Formula & Space group & Functional & Width of the energy range where the principal components of Re ε differ in sign [eV] & Mean imaginary part of the interband dielectric function from 800 to 2500 nm \\
\hline
AuCoLa$_2$ & R$\bar{3}$m & r2SCAN meta-GGA & 0.00 & 36 \\
InLa$_2$SrO & P4/mmm & r²SCAN+rVV10 & 0.00 & 24 \\
RhCoMo$_2$ & Pmmm & r2SCAN meta-GGA & 0.00 & 68 \\
TiZrSc$_2$O & P4/mmm & r2SCAN meta-GGA & 0.00 & 39 \\